{"formula": "Co₂Be", "sg": "I4/mmm", "xc": "r²SCAN", "magnetic moment [μB per formula unit]": 2.76}
{"formula": "TaFe₆In", "sg": "P4/mmm", "xc": "SCAN+rVV10", "remark": "another spin order may be lower", "total magnetic moment [μB per formula unit]": 12.42}
{"formula": "monoclinic sodium nickelate", "xc": "HSE", "net magnetic moment [μB/formula unit]": 0.00}
{"formula": "CrB-type NdPt", "xc": "r2SCAN+SOC", "remark": "other calculations of this phase find no net moment", "net magnetic moment [μB per formula unit]": 3.35}
{"formula": "Hg2Ge2AsP3", "sg": "C2", "xc": "r²SCAN", "net magnetic moment [μB per formula unit]": 0.00}
{"formula": "orthorhombic thulium orthoferrite", "xc": "r2SCAN+U+rVV10", "remark": "4f moments left out", "total spin moment [μB/formula unit]": 0.00}
{"formula": "MgMn2SbBi", "sg": "P3m1", "xc": "r²SCAN", "magnetic moment per formula unit [μB]": 0.15}
{"formula": "Li₆CoSb₂", "sg": "P6̄2m", "xc": "GGA-PBEsol", "remark": "another spin order may be lower", "net moment [μB/formula unit]": 0.79}
{"formula": "LaIrB", "sg": "P2₁3", "xc": "GGA-PBE", "total spin moment [μB per formula unit]": 0.00}
{"formula": "TiV₃SSe₇", "sg": "Pm", "xc": "r2SCAN+D3(BJ)", "remark": "another spin order may be lower", "total spin moment [μB/formula unit]": 3.15}
{"formula": "MnFe₆Ga₆", "sg": "R3̄m", "xc": "r²SCAN", "magnetic moment [μB per formula unit]": 19.2}
{"formula": "YTh₂B₆", "sg": "P6/mmm", "xc": "r²SCAN", "total magnetic moment [μB per formula unit]": 0.00}